## ScGe (P21/m)
PBEsol results
unit-cell volume (4 atoms): 74.37 Å³

## trigonal ZnGeSe (P3m1, no. 156)
vdW-DF3-opt2 results
unit-cell volume: 59.32 Å³
number of atoms in the cell: 3

## tetragonal cesium iridium fluoride (Cs2IrF5) (P4/mmm, no. 123)
PET-OMat-S (machine-learned potential) results
unit-cell volume (8 atoms): 185.5 Å³

## trigonal TaBrCl (P3m1, no. 156)
r2SCAN+D3(BJ) results
remark: doubtful: the cells may be in different spin or electronic states, so their differences needn't come from the stated change
unit-cell volume (Z = 1): 62.13 Å³

## monoclinic calcium vanadium oxide (CaV2O6) (C2/m, no. 12)
rev-vdW-DF2 results
unit-cell volume: 252.0 Å³
number of atoms in the cell: 18

## cubic Li-Pt-In compound LiPtIn2 (Fm-3m, no. 225)
PBEsol results
unit-cell volume (16 atoms): 276.1 Å³

## tetragonal potassium lanthanum hafnium oxide (KLaHf2O6) (I-42m, no. 121)
MACE-MPA-0 (machine-learned potential) results
unit-cell volume: 276.3 Å³
number of formula units Z: 2

## rhombohedral lanthanum nitride (La3N2) (R-3m, no. 166)
rVV10 results
unit-cell volume (hexagonal axes, 15 atoms): 351.6 Å³
volume per atom: 23.44 Å³

## monoclinic rubidium neptunium fluoride (Rb3NpF6) (P2_1/c, no. 14)
r²SCAN results
unit-cell volume (Z = 2): 441.2 Å³
volume per atom: 22.06 Å³

## rhombohedral strontium calcium sulfide (SrCa4S5) (R-3m, no. 166)
PET-OMAD-S (machine-learned potential) results
unit-cell volume (hexagonal axes): 694.6 Å³
number of formula units Z: 3
volume per atom: 23.15 Å³

## trigonal TiP2O6F2 (P-3, no. 147)
SevenNet-l3i5+D3(BJ) (machine-learned potential) results
unit-cell volume: 145.9 Å³
number of formula units Z: 1

## trigonal cesium potassium mercury fluoride (CsKHgF6) (P3m1, no. 156)
PET-MAD-S 1.6 (machine-learned potential) results
unit-cell volume (Z = 1): 157.8 Å³

## cubic cesium thorium bromide (Cs2ThBr6) (Fm-3m, no. 225)
PBEsol results
unit-cell volume (36 atoms): 1379 Å³

## tetragonal RhSbO4 (I4_1md, no. 109)
r²SCAN results
unit-cell volume: 268.1 Å³
number of formula units Z: 4

## trigonal Ni-Ag-In compound Ni2AgIn2 (P3m1, no. 156)
r²SCAN results
unit-cell volume (Z = 1): 84.66 Å³

## orthorhombic W-Mo compound W2Mo (Fmmm, no. 69)
PBEsol results
unit-cell volume (Z = 4): 187.3 Å³

## rhombohedral Rb3K3TeS2Se3 (R3, no. 146)
HSE06 results
unit-cell volume (hexagonal axes): 1359 Å³
number of atoms in the cell: 36

## hexagonal Ta2CB (P-6m2, no. 187)
MACE-MPA-0 (machine-learned potential) results
unit-cell volume: 54.03 Å³
number of formula units Z: 1

## monoclinic SrNdMnRuO6 (P2_1, no. 4)
r2SCAN+U results
unit-cell volume: 242.0 Å³
number of formula units Z: 2

## orthorhombic hafnium nickel silicide (Hf2NiSi3) (Fmmm, no. 69)
PBEsol results
unit-cell volume (48 atoms): 727.7 Å³

## rhombohedral SbB5N6 (R32, no. 155)
GFN1-xTB (tight binding) results
unit-cell volume (hexagonal axes): 368.7 Å³
number of formula units Z: 3

## trigonal W2TiSiC4 (P3m1, no. 156)
HSE06 results
unit-cell volume (8 atoms): 96.82 Å³
volume per atom: 12.10 Å³

## hexagonal hafnium tantalum nitride (HfTaN2) (P-6m2, no. 187)
PBE results
unit-cell volume: 44.89 Å³
number of formula units Z: 1

## hexagonal Zr3Ti3Ge2Si (P-62m, no. 189)
r²SCAN results
unit-cell volume: 161.6 Å³
number of formula units Z: 1

## trigonal BaSi2 (P-3m1, no. 164)
r²SCAN results
unit-cell volume (3 atoms): 76.56 Å³

## rhombohedral Th5N6H2 (R-3m, no. 166)
r²SCAN results
unit-cell volume (hexagonal axes, 39 atoms): 628.3 Å³

## tetragonal Co-Ni-Ga compound CoNi2Ga (P4/mmm, no. 123)
PBEsol results
unit-cell volume: 44.07 Å³
number of formula units Z: 1

## hexagonal BiTeCl (P6_3mc, no. 186)
r2SCAN+rVV10 results
unit-cell volume (6 atoms): 198.2 Å³

## SrSbF5 (Pbcm)
r2SCAN+rVV10 results
unit-cell volume (Z = 4): 422.2 Å³

## tetragonal Zr2Ti2AsSb (I4mm, no. 107)
PET-OMAD-S (machine-learned potential) results
unit-cell volume: 223.3 Å³
number of atoms in the cell: 12

## CoCuCrS4 (P222)
LDA results
remark: doubtful
unit-cell volume: 125.7 Å³
number of atoms in the cell: 7

## orthorhombic strontium palladium oxide (Sr2PdO3) (Immm, no. 71)
r²SCAN results
unit-cell volume: 181.8 Å³
number of formula units Z: 2
volume per atom: 15.15 Å³